crystal & symmetry & method & n∞ & optical dielectric constant & refractive index at a wavelength of 589 nm & optical birefringence (λ → ∞) & Δn at 589 nm & direct absorption onset at α = 1 μm⁻¹ [eV] \\
\hline
BaPb2Te3 & Immm & r2SCAN+rVV10 shifted to the HSE06 gap & 3.50 & 12.2 & 5.17 & 0.272 & 1.623 & 1.97 \\
CeYS3 & Pnma, no. 62 & r2SCAN shifted to the HSE06 gap & 2.56 & 6.55 & 2.57 & 0.138 & 0.132 & 1.59 \\